First-principles data

Ca3CoGa3Ge2 (P-62m); r2SCAN; average Ca Bader charge: 1.33 e; average Co Bader charge: -0.55 e; average Ga Bader charge: -0.26 e; average Ge Bader charge: -1.32 e
rhombohedral InCrB$_{2}$O$_{6}$ (R-3, rhombohedral), (10-14) slab; r2SCAN+U; surface IP: 6.73 eV
orthorhombic CoCu$_{2}$YSr$_{2}$O$_{7}$ (Fmmm, orthorhombic); r2SCAN+U; valence-band effective DOS at room temperature: 1.1e+20 cm^-3; E(VB) − E(VB−1) in the spin channel of the valence-band maximum: 0.00 eV; absolute VBM↑–VBM↓ separation: 0.02 eV
triclinic C$_{34}$H$_{28}$N$_{6}$O$_{2}$ (P-1, triclinic); r2SCAN+rVV10; principal component of the electric field gradient at the oxygen site: 16.7 ×10²¹ V/m²; O quadrupolar asymmetry parameter η$_{Q}$: 0.64; magnitude of e²qQ/h at the O site: 10.3 MHz; highest O NQR frequency: 2.90 MHz